DFT-PBEsol predicts that tetragonal Mg3IrAu2 in P4/mmm has a unit cell volume of 98.07 Å³, a number of atoms in the cell of 6 and a volume per atom of 16.34 Å³.
vdW-DF2 gives rhombohedral AgBiP2Se6 in R-3 a unit cell volume (hexagonal axes, 60 atoms) of 1754 Å³.
DFT-r2SCAN predicts that tetragonal La2MgIn5 in I4/mmm has a cell volume V (Z = 2) of 429.6 Å³ and a volume per atom of 26.85 Å³.
PET-MAD-S 1.6 (machine-learned potential) predicts that orthorhombic Ca4Ru3IrGa2Si2 in Fmm2 has a unit cell volume of 1007 Å³, a number of atoms in the cell of 48 and a volume per atom of 20.97 Å³.
AM05 gives anatase TiO2 in I41/amd a conventional cell volume of 136.2 Å³, a number of formula units Z of 4 and a volume per atom of 11.35 Å³.
r2SCAN+rVV10 gives beta-CdH2O2 a cell volume V (5 atoms) of 48.57 Å³.
DFT-PBEsol gives hexagonal InLaGa in P-62m a unit cell volume of 223.6 Å³ and a number of formula units Z of 3.
DFT-r2SCAN gives rhombohedral Li4NF in R-3m a unit-cell volume (hexagonal axes) of 177.2 Å³ and a number of formula units Z of 3.